At the PBE0 level, the complex formed by substitutional Sc on the Hf site and substitutional Ba on the Hf site (Sc(Hf)–Ba(Hf)) in m-HfO2 (remark: the host may rearrange around Ba_Hf–Sc_Hf(-1)) shows a metastable transition level above valence band (-1/-2) of 2.51 eV.
According to DFT-r2SCAN, Si on Zr's site next to Sr on Zr's site in monoclinic ZrO2 (P21/c) (remark: the host may rearrange around Si_Zr–Sr_Zr(0); a level of Si_Zr–Sr_Zr may be missing) has a metastable transition level above valence band (0/-1) of 0.93 eV.
At the DFT-HSE06 level, C on Si's site next to a vacancy of O in alpha-quartz SiO2 (P3221) (remark: C_Si–v_O(+2) may not be converged) shows a metastable transition level above valence band (+2/+1) of 4.25 eV and a metastable transition level below conduction band (+2/+1) of 3.53 eV.